With r2SCAN+rVV10, we obtain for triclinic NbSe2Cl2 in P-1 (evaluated at temperature T = 300 K) a 50% thermal conductivity accumulation frequency of 39 cm⁻¹ and a 90% thermal conductivity accumulation frequency of 77 cm⁻¹.

Calculations on orthorhombic magnesium zinc antimonide Mg2ZnSb2 in Ibam with PET-OMat-S (machine-learned potential) yield a G_Hill of 20.51 GPa, a Hill-averaged Young's modulus of 53.23 GPa, a Poisson's ratio (Voigt–Reuss–Hill average) of 0.298, a polycrystalline longitudinal sound velocity of 3.822 km/s, an aggregate shear-wave velocity VS of 2.051 km/s and a Debye temperature ΘD from the average sound velocity of 235.3 K.

With r2SCAN+U, we obtain for Rb4AgPu3O12 in I4/m a saturation magnetic polarisation Js of 0.11 T.

Calculations on rhombohedral intermetallic Co3PtCu in R3m (at 7.5 GPa) with DFT-PBEsol yield a calculated band gap Eg of 0.0 eV.

With r2SCAN+rVV10, we obtain for triclinic ZnIBr2 in P1 a ⟨V_Bader⟩(Zn) of 13.8 Å3, a ⟨V_Bader⟩(I) of 44.4 Å3 and a ⟨V_Bader⟩(Br) of 36.4 Å3.

With r2SCAN+rVV10 with HSE06 band edges, we obtain for a BiOI/WS2 heterobilayer (remark: this method failed a lab check: barrier for holes) a valence band offset Ev(WS2) − Ev(BiOI) of 0.935 eV.

Calculations on tetragonal potassium gold selenide KAuSe2 in P4/mbm with r2SCAN+rVV10 yield a ΔHf of -0.7 eV per atom.

Calculations on trigonal intermetallic Co5Pd in P-3m1 with PET-OMat-S (machine-learned potential) yield a G_Hill of 91.03 GPa, a Hill-averaged Young's modulus of 233.2 GPa, a C11 of 333.9 GPa, a C12 of 122.5 GPa, a C13 of 86.72 GPa and a C33 of 340.1 GPa.

With HISS, we obtain for LaNi2Ga in P63/mmc an average DOS within approximately ±0.2 eV of the Fermi level of 0.513 states/eV per atom.

With GLLB-SC, we obtain for monoclinic SrTiN2O8 in C2/c (-1.2% (100) biaxial strain) a calculated band gap Eg of 4.0 eV.

Calculations on WSe2 (0001) (P63/mmc) deposited on K3As (0001) (P63/mmc) with r2SCAN+rVV10 with HSE06 band edges yield a valence band offset Ev(WSe2) − Ev(K3As) of -0.883 eV and a conduction band offset Ec(WSe2) − Ec(K3As) of -0.197 eV.

Calculations on tetragonal intermetallic SrIrAl in P4/nmm with DFT (r2SCAN) yield a product of resistivity and electron mean free path along the least favourable axis of 65.7 ×10⁻¹⁶ Ω m².